DFT results

Within MACE-MPA-0+D3(BJ) (machine-learned potential), trigonal Ga₂NAs (No. 156) is found to have a unit cell volume of 133.6 Å³, a number of atoms in the cell of 8 and a volume per atom of 16.70 Å³.
Within HISS, triclinic tantalum diarsenide (No. 2) is found to have a unit cell volume of 105.9 Å³ and a number of formula units Z of 2.
trigonal Cs₂NaFeI₆ (No. 164) was studied in PET-OMat-S (machine-learned potential), where its unit cell volume (Z = 1) equals 452.3 Å³ and its volume per atom equals 45.23 Å³.
orthorhombic HfTaV₂Ge₂ (No. 63) was studied in DFT (PBEsol), where its unit cell volume (Z = 4) equals 373.6 Å³.
Within r2SCAN+D3(BJ), hexagonal ZrTiB₄ (No. 191) is found to have a unit cell volume of 55.61 Å³, a number of formula units Z of 1 and a volume per atom of 9.268 Å³.
orthorhombic HfZrS₂ (No. 51) was studied in r2SCAN meta-GGA, where its unit cell volume equals 138.2 Å³ and its number of formula units Z equals 2.
cubic Mg₃Ta₂Al₁₈ (No. 227) was studied in r2SCAN meta-GGA, where its unit cell volume equals 3191 Å³ and its number of atoms in the cell equals 184.
Within PET-OMat-S (machine-learned potential), CsCoS2 (Immm) (remark: doubtful: it relaxed to a cell whose proportions differ from the given one's by over 8%) is found to have a unit cell volume (16 atoms) of 460.8 Å³ and a volume per atom of 28.80 Å³.
tetragonal germanium(IV) oxide (No. 122) was studied in r2SCAN meta-GGA, where its unit cell volume (Z = 4) equals 192.2 Å³.
Mg4ZnO5 (I4/mmm) was studied in SevenNet-l3i5 (machine-learned potential), where its unit cell volume (20 atoms) equals 195.2 Å³.
Within r2SCAN meta-GGA, monoclinic Pd₃Ag₂Se₂ (No. 12) is found to have a unit cell volume (14 atoms) of 247.8 Å³.
monoclinic SrHf₈C₂N₈ (No. 11) was studied in r2SCAN meta-GGA, where its unit cell volume (38 atoms) equals 511.5 Å³ and its volume per atom equals 13.46 Å³.
Within DFT-LDA, orthorhombic germanous oxide (No. 36) is found to have a unit cell volume (16 atoms) of 219.6 Å³.
Within revTPSS, tetragonal Ta₃Ru (No. 123) is found to have a unit cell volume of 66.33 Å³, a number of formula units Z of 1 and a volume per atom of 16.58 Å³.
Ag4Si2SeSTe4 (Cm) was studied in DFT (PBEsol), where its unit cell volume equals 639.5 Å³ and its number of formula units Z equals 2.
tetragonal LaZn₂Al₂ (No. 139) was studied in r2SCAN meta-GGA, where its unit cell volume equals 201.1 Å³ and its number of atoms in the cell equals 10.